compound & space group & method & bulk/shear modulus ratio & longitudinal wave velocity [km s⁻¹] & transverse speed of sound [km s⁻¹] & Debye-averaged speed of sound [km s⁻¹] & Debye temperature [K] & theoretical minimum κ$_L$ [W m⁻¹ K⁻¹] \\
\hline
Ni$_2$ZnAsO$_6$ & P1, triclinic & r2SCAN+U & 2.53 & 6.89 & 3.50 & 3.93 & 549 & 1.7 \\
α-Zn$_2$BaAs$_2$ & - & r2SCAN & 1.71 & 4.19 & 2.40 & 2.67 & 279 & 0.62 \\